Computed values

DFT-HSE06 predicts that lithium on the zinc site in Ag₂ZnSnTe₄ (space group I4̄) has a transition level above valence band (0/-1) of 0.04 eV and a transition level below conduction band (0/-1) of 0.84 eV.

DFT-r2SCAN predicts that Mg₂MnVN₄ (space group Pmn2₁) has a log moment slope with log volume of 0.47 and a hydrostatic bulk modulus of 123 GPa.

DFT-HSE06 predicts that Pb₃As₄O₉ (space group R3) has a formation energy of -1.11 eV per atom.

DFT-HSE06 predicts that rubidium carnallite (RbMgCl₃·6H₂O) has a calculated least direct gap of 6.68 eV and a calculated band gap with spin-orbit coupling of 6.67 eV.

DFT-r2SCAN gives the S 2p core level of cinnabar (HgS) (space group P3221) (reference: 2H-TaS2, in space group 194) a binding energy from the valence band top of 160.84 eV, a binding energy shift of 0.03 eV, an initial state part of the shift of -0.19 eV and a screening part of the shift of 0.23 eV.

r²SCAN+rVV10 with HSE06 band edges predicts that nitrogen on the sulfur site in Cu₂CdSnTe₃S (space group Cm) (at the chemical potential limit most favorable to the defect) has a formation energy with Fermi level at valence band top (charge 0) of 2.96 eV and a formation energy with Fermi level at valence band top (charge -1) of 2.99 eV.

r²SCAN+rVV10 gives Ba₂InAlSe₅ (space group Cmc2₁) a mean Bader basin volume (Ba) of 26.6 Å³, a mean Bader basin volume (In) of 17.9 Å³, a mean Bader basin volume (Al) of 6.5 Å³ and a mean Bader basin volume (Se) of 35.7 Å³.

r²SCAN, against HSE06's band edges predicts that lithium on the beryllium site in Cd₃BeO₄ (space group Pmn2₁) has a defect's donor level, below the conduction-band bottom of 1.43 eV, a defect's acceptor level, above the valence-band top of 0.60 eV and a defect's deepest level, from the nearer band edge of 0.60 eV.

DFT-r2SCAN gives ScPO4 (space group P63mc) a vibrational free energy (50 K) of 88 meV/atom, a vibrational free energy (100 K) of 85 meV/atom, a vibrational free energy (200 K) of 73 meV/atom, a vibrational free energy (298 K) of 55 meV/atom, a vibrational free energy (600 K) of -33 meV/atom and a vibrational free energy (1000 K) of -201 meV/atom.

DFT-r2SCAN gives UPS (space group P4/nmm) a permittivity at 633 nm (ε1) of 0.44 and a permittivity at 633 nm (ε2) of 7.8.

HSE06 + SOC gives holes in the valence band of LaAgOTe (space group P4/nmm) a highest power factor over relaxation time (300 K) of 3.5 ×10¹⁰ W/(m K² s), a highest power factor over relaxation time (600 K) of 13 ×10¹⁰ W/(m K² s) and a highest power factor over relaxation time (900 K) of 25 ×10¹⁰ W/(m K² s).

DFT-r2SCAN predicts that YBi2SbO8 (space group Cmmm) has a resistivity times mean free path along worst axis of 201 ×10⁻¹⁶ Ω m².

DFT-r2SCAN predicts that Nb3AlC2 (space group P63/mmc) has a bulk modulus of 213 GPa.

r²SCAN+rVV10 gives Li₂Sn(OH)₆·2H₂O (space group P2₁/c) a calculated least direct gap with spin-orbit coupling of 5.06 eV.

r²SCAN with HSE06 band edges predicts that a lutetium vacancy defect in Lu₂Ge₂O₇ (space group P1̄) (on the 2i (0.23, 0.45, 0.24) site) (remark: further charges may be stable) has a zero phonon line (electron capture at charge -2) of 2.81 eV, a relaxation energy (electron capture at charge -2) of 1.19 eV, a mean phonon energy (electron capture at charge -2) of 55 meV, a lower bound on the Huang Rhys factor (electron capture at charge -2) of 21.6, a classical barrier to nonradiative capture (electron capture at charge -2) of 0.56 eV and an emission peak if radiative (electron capture at charge -2) of 1.63 eV.

r²SCAN+rVV10 predicts that AsI₃F₆ (space group P1̄) has an elastic constant (C24) of 0.1 GPa, an elastic constant (C25) of 0.5 GPa, an elastic constant (C26) of 6.5 GPa, an elastic constant (C34) of -4.0 GPa, an elastic constant (C35) of 7.7 GPa and an elastic constant (C36) of -0.3 GPa.

DFT-r2SCAN predicts that BaIrAgGa₂ (space group P4/mmm) has a colour CIELAB (L*) of 69, a colour CIELAB (a*) of 1, a colour CIELAB (b*) of -4 and a colour CIELAB (C*) of 4.

DFT-r2SCAN gives Ca₂MgTeO₆ (space group P2₁/c) a percent change of axes for 1 percent of volume (a) of 0.31, a percent change of axes for 1 percent of volume (b) of 0.34 and a percent change of axes for 1 percent of volume (c) of 0.34.

DFT-PBEsol predicts that silver on the copper site in CuAu-type CuInS₂ (25% Ag-doped) has a calculated gap between filled and empty levels of 0.000 eV.

DFT-r2SCAN gives Sr₂NF (space group I4₁/amd) a calculated band gap of 1.44 eV.

DFT-r2SCAN predicts that KTiCl₃ (space group P6₃/mmc) (remark: doubtful) has a net magnetic moment of 0.23 μB per atom.

r²SCAN+rVV10 with HSE06 band edges predicts that P-3m1 TiSe2(0001) on I-42m Ag2ZnSnS4(110) (remark: this method failed a lab check: a barrier's change between two metals on one substrate) has an electron barrier of 0.847 eV and a hole barrier of 0.478 eV.

DFT-r2SCAN predicts that YCuBC (space group P4/nmm) has a unscreened plasma energy of free electrons of 4.08 eV, a least unscreened plasma energy over polarisations of 3.13 eV, a lowest plasmon of 17.00 eV, a plasmonic quality −ε1/ε2 at 633 nm of 0.06, a sunlight absorbed by an opaque piece of 50 % and a daylight through a 10 nm film of 37 %.

DFT-r2SCAN predicts that Hf5TiC5 (space group C2/m) has an elastic constant (C44) of 147 GPa, an elastic constant (C55) of 158 GPa, an elastic constant (C66) of 143 GPa, an elastic constant (C15) of 4.8 GPa, an elastic constant (C25) of -3.5 GPa and an elastic constant (C35) of -1.4 GPa.

r²SCAN+rVV10 gives La₄SbAsS₂ (space group P2/m) a states at the Fermi level per eV per atom of its element (La 5d) of 0.57, a states at the Fermi level per eV per atom of its element (La 4f) of 0.11, a states at the Fermi level per eV per atom of its element (Sb 5s) of 0.001, a states at the Fermi level per eV per atom of its element (Sb 5p) of 0.11, a states at the Fermi level per eV per atom of its element (As 4s) of 0.001 and a states at the Fermi level per eV per atom of its element (As 4p) of 0.082.

r²SCAN+U gives KCrF₆ (space group R3̄) a density of 3.10 g/cm³.

DFT (LDA) gives PdNi2Ga (space group P4/mmm) a density of states within about 0.2 eV of the Fermi level of 1.024 states/eV per atom, a mean Fermi velocity of 2.407 10⁵ m/s, a spin polarisation near the Fermi level of -32.39 % and a largest spin moment on one atom of 0.306 μB.

DFT-r2SCAN gives SrZrGe₂O₇ (space group C2) a hydrostatic bulk modulus of 113 GPa.

DFT-PBEsol predicts that LiAlS₂ (space group I4̄2d) has a lowest optical phonon at the zone centre (negative if imaginary) of 126.2 cm⁻¹, a mean electronic relative permittivity of 4.400, a long-wavelength refractive index (mean over directions) of 2.098 and a birefringence (extraordinary less ordinary index) of 0.039.

DFT-r2SCAN predicts that Sr₂Ni₂Ge (space group C2/c) has a quadrupole coupling size (Ni) of 13.3 MHz, a highest NQR line (Ni) of 6.76 MHz, a field gradient Vzz (Ge) of -5.05 ×10²¹ V/m², a field gradient's asymmetry (Ge) of 0.32, a quadrupole coupling size (Ge) of 24.0 MHz and a highest NQR line (Ge) of 3.96 MHz.

DFT-HSE06 predicts that C₁₄H₁₂Cl₂CuN₄S₂ (space group P2₁) has a calculated least direct gap of 2.44 eV.

DFT-r2SCAN predicts that the SrCaSiO₄(001) surface (space group Pnma) has a surface ionization energy of 4.70 eV.